| Crystal | Space group | Method | Remark | Result |
|---|---|---|---|---|
| Sr16Bi7PdPtSc7O48 | P1 | DFT (r2SCAN) | - | volume of the conventional unit cell 1090 Å³; number of formula units Z 1; volume per atom 13.63 Å³ |
| Sr3Co2O6 | R-3c | r2SCAN+U | - | cell volume V (hexagonal axes, Z = 6) 834.9 Å³ |
| BaSr3O8 | Immm | DFT (r2SCAN) | - | cell volume 351.5 Å³; number of formula units Z 2 |
| alpha-scandium | - | vdW-DF2 | - | unit cell volume 50.15 Å³; number of atoms in the cell 2; volume per atom 25.07 Å³ |
| Mn2CuSbN | P4/mmm | DFT (r2SCAN) | - | unit cell volume 70.55 Å³; number of formula units Z 1; volume per atom 14.11 Å³ |
| Ba2Mg3Ge | R-3m | OFR2 | - | conventional cell volume (hexagonal axes, Z = 3) 519.5 Å³; volume per atom 28.86 Å³ |
| RhNiTi2Al4 | Imm2 | DFT-PBEsol | - | volume of the unit cell 454.3 Å³; number of atoms in the cell 32 |
| 2H-TaS2 | P63/mmc | PBE+D3(BJ) | - | cell volume 110.6 Å³; number of formula units Z 2; volume per atom 18.44 Å³ |
| CaRh3O6 | P2_1/m | DFT (r2SCAN) | - | unit-cell volume (Z = 2) 221.6 Å³; volume per atom 11.08 Å³ |
| Cd2Mg2S3Te | Pm | PET-MAD-S 1.6 (machine-learned potential) | - | cell volume (8 atoms) 210.8 Å³; volume per atom 26.34 Å³ |
| ZrTa2N3 | P-3m1 | DFT-PBEsol | - | volume of the unit cell 65.13 Å³; number of formula units Z 1 |
| WIrGa | F-43m | r2SCAN+rVV10 | - | cell volume V (12 atoms) 204.1 Å³; volume per atom 17.01 Å³ |
| B1 calcium monosulfide | - | DFT (r2SCAN) | - | unit cell volume (Z = 4) 185.6 Å³ |
| RbScPb | P4/nmm | DFT (r2SCAN) | - | unit-cell volume 227.0 Å³; number of formula units Z 2; volume per atom 37.83 Å³ |
| HgInAt4 | I-4 | DFT (LDA) | - | volume of the unit cell 513.7 Å³; number of formula units Z 2; volume per atom 42.81 Å³ |
| α-elemental gallium | - | CHGNet 0.3.0 (machine-learned potential) | doubtful: it relaxed to a cell whose proportions differ from the given one's by over 8% | cell volume 165.0 Å³; number of atoms in the cell 8 |